{"compound": "MoB3", "space_group": "R-3m", "method": "PBEsol+DMFT", "electronic heat capacity coefficient γ [mJ/(mol K²)]": 1.168}
{"compound": "tetragonal AgSbSe2", "space_group": "I41/amd, tetragonal", "method": "r²SCAN", "energy above hull [meV/atom]": 47, "cohesive energy [eV/atom]": 2.81, "states at Fermi level [per eV per atom]": 0.10, "unenhanced Sommerfeld coefficient [mJ/(mol K²)]": 1.00, "density [g/cm³]": 6.77, "formation energy with spin-orbit coupling [eV/atom]": -0.189, "lab value": "AgSbSe2 (Fm-3m): formation enthalpy -91 kJ/mol (298 K, EMF); AgSbSe2 (halite, Fm-3m): density 6.6 g/cm³"}
{"compound": "tetragonal ZnRh2Cr", "space_group": "P4/mmm, tetragonal", "method": "r²SCAN", "energy above hull [meV/atom]": 12, "cohesive energy [eV/atom]": 4.27, "states at Fermi level [per eV per atom]": 0.58, "unenhanced Sommerfeld coefficient [mJ/(mol K²)]": 5.48, "density [g/cm³]": 9.98}
{"compound": "monoclinic Ga3AuMg", "space_group": "P21/m, monoclinic", "method": "r²SCAN", "energy above hull [meV/atom]": 56, "cohesive energy [eV/atom]": 2.94, "states at Fermi level [per eV per atom]": 0.26, "unenhanced Sommerfeld coefficient [mJ/(mol K²)]": 3.05, "density [g/cm³]": 7.95, "formation energy with spin-orbit coupling [eV/atom]": -0.223}